{"formula": "RaPd(CN2)2", "sg": "P4/m", "xc": "r2SCAN meta-GGA", "conventional cell volume (8 atoms) [Å³]": 131.1}
{"formula": "CuIn", "sg": "Imma", "xc": "GGA-PBEsol", "unit cell volume [Å³]": 136.8, "number of formula units Z": 4}